First-principles data

- zinc-blende ZnS, +4.5% shear, axes [110] and [001]: LDA E_strain 6.109 meV per atom, tangential stress 2.318 GPa
- Hf2CN4 (space group P-3m1), -2% [0001] uniaxial strain: vdW-DF-cx E_strain 4.296 meV per atom, uniaxial tensile stress (negative in compression) -5.542 GPa
- CaO2 (space group C2/c), +1% [010] uniaxial strain: WC E_strain 0.471 meV per atom, uniaxial tensile stress (negative in compression) 1.290 GPa
- Cd4Hg2SeSTe4 (space group C222), (001) plane strained biaxially by +0.5%: GAM E_strain 0.056 meV per atom, average of the two in-plane principal stresses (tension taken as positive) 0.168 GPa
- CoNi3Ga4Ge4 (space group I-42m), ε = -3.6% along [110], all other strain components zero: PET-OMat-S (machine-learned potential) E_strain 10.51 meV per atom, uniaxial tensile stress (negative in compression) -6.520 GPa
- LaLuAg2Cu2Zn6 (space group Imm2), -0.8% biaxial strain in the (010) plane: SevenNet-l3i5 (machine-learned potential) E_strain 0.848 meV per atom, average of the two in-plane principal stresses (tension taken as positive) -0.966 GPa
- Zr4CN3 (space group R-3m), +4.5% shear, axes [0001] and [1-100]: PET-MAD-S 1.6 (machine-learned potential) E_strain 12.96 meV per atom, tangential stress 7.382 GPa
- CaO (space group P63/mmc), +0.75% biaxial strain in the (0001) plane: r2SCAN E_strain 1.333 meV per atom, average of the two in-plane principal stresses (tension taken as positive) 2.044 GPa
- H-phase Ti2AlN, +1.12% shear, axes [0001] and [11-20]: PET-OMAD-S (machine-learned potential) E_strain 0.525 meV per atom, tangential stress 1.183 GPa
- HfZrTaS6, ultrathin sheet, -1.2% in-plane biaxial strain: MACE-MPA-0 (machine-learned potential) E_strain 3.350 meV per atom, mean in-plane 2D stress (positive = tensile) -1.247 N/m
- ordered Al0.5Ga0.5SbO4 (space group P2), (001) plane strained biaxially by -1%: PBEsol E_strain 2.423 meV per atom, average of the two in-plane principal stresses (tension taken as positive) -3.810 GPa
- ordered BaMgAl0.25Ga0.75 (space group I4mm), +0.75% [110] uniaxial strain: r2SCAN E_strain 0.279 meV per atom, uniaxial tensile stress (negative in compression) 0.436 GPa
- LaSO (space group Cmce), -1.2% biaxial strain in the (010) plane: PBEsol+D3(BJ) E_strain 2.944 meV per atom, average of the two in-plane principal stresses (tension taken as positive) -2.181 GPa
- ordered Sr0.5Ca0.5BiO3 (space group R3), (10-10) plane strained biaxially by -1.5%: rev-vdW-DF2 E_strain 2.932 meV per atom, average of the two in-plane principal stresses (tension taken as positive) -1.977 GPa
- Sc3P2Bi (space group P6_3/mmc), -4.5% [0001] uniaxial strain: r2SCAN E_strain 14.27 meV per atom, uniaxial tensile stress (negative in compression) -4.497 GPa
- ScZnAlO4 (space group R3m), ε = +2.4% along [0001], all other strain components zero: r2SCAN E_strain 5.728 meV per atom, uniaxial tensile stress (negative in compression) 7.277 GPa